## K₃PtHS₂O₆Cl₂ (Cmc2₁)
DFT-r2SCAN results
electron m* (∥ a): 0.83 m0
electron effective mass along c: 1.9 m0
effective electron mass in the b direction: 2.3 m0

## HfNi₉Ge₂ (P4/mmm)
DFT-r2SCAN results
worst-axis resistivity scaling figure of merit ρ0 × λ: 27.9 ×10⁻¹⁶ Ω m²

## Ti₃Ru₄Ga (R3̄m)
DFT-r2SCAN results
V/N: 14.1 Å3/atom

## SrIr₄In₈ (I4/mmm)
DFT-r2SCAN results
small-sphere absorption in water over the 400–700 nm range: 20 μm²/μm³
small-sphere absorption in water over the 700–1350 nm range: 6.2 μm²/μm³

## Sr₃CuAg₂As₃ (R32)
PBEsol+D3(BJ) results
electronic density of states near the Fermi level (within about 0.2 eV): 0.191 states/eV per atom

## NiPd₂O₃ (P1)
r2SCAN+U results
net magnetization: 0.12 μB per atom

## Ba₂CuSn₃(010) surface (Fmmm)
r2SCAN+rVV10 results
vacuum work function: 1.34 eV

## ScPdIn₅ (P4/mmm)
DFT-r2SCAN results
Fermi-level density of states: 0.38 per eV per atom